Simulation summary

r2SCAN predicts that ordered GeSe₀.₇₅S₀.₂₅ [Pmn2₁] has a cell volume of 369.3 Å³, a number of atoms in the cell of 16 and a volume per atom of 23.08 Å³.
r2SCAN+U gives LaTi7O12 [Pca21] a unit cell volume of 940.8 Å³ and a number of atoms in the cell of 80.
PBE predicts that ordered Na₂S₀.₅Se₀.₅ [Amm2] has a volume of the conventional unit cell (12 atoms) of 266.0 Å³ and a volume per atom of 22.17 Å³.
r2SCAN gives AgK₂Rb₃F₆ [C2/m] a conventional cell volume of 470.6 Å³, a number of formula units Z of 2 and a volume per atom of 19.61 Å³.
PBEsol gives Cr₂TiSiC₄ [P3m1] a cell volume V (Z = 1) of 85.67 Å³.
MEAM (force field) gives Al [R3̄m] a volume of the conventional unit cell (hexagonal axes, 9 atoms) of 149.6 Å³.
HSE06 predicts that Zn₄Mn [Im3̄m] (remark: not the ground state) has a cell volume of 206.9 Å³ and a number of formula units Z of 2.
r2SCAN+rVV10 predicts that As₂Se₃ [C2/m] has a cell volume (20 atoms) of 483.6 Å³.
r2SCAN+rVV10 gives Bi₂MgSrRb₂ [Pmc2₁] a unit cell volume of 442.4 Å³, a number of formula units Z of 2 and a volume per atom of 36.87 Å³.
SevenNet-0 (machine-learned potential) gives CeAg2In [Fm-3m] a conventional cell volume (16 atoms) of 363.6 Å³.
PET-OMAD-S+D3(BJ) (machine-learned potential) predicts that Ga₂Sr₃As₄ [C2/c] has a unit cell volume (Z = 4) of 906.3 Å³.
PET-OMat-S (machine-learned potential) predicts that Zr₅HfN₈ [I4̄] has a unit-cell volume of 445.3 Å³ and a number of formula units Z of 2.
r2SCAN gives CeSc4Al5 [R-3m] a unit-cell volume (hexagonal axes) of 612.9 Å³ and a number of formula units Z of 3.
SG4 gives AlHgCuSe₃ [Cm] a volume of the conventional unit cell (Z = 2) of 282.5 Å³.
EAM (force field) gives Co₆WTa [I4mm] a unit-cell volume (16 atoms) of 196.9 Å³.
PBEsol predicts that VTiHf₂Si₈ [Cm] has a cell volume V (Z = 2) of 351.6 Å³ and a volume per atom of 14.65 Å³.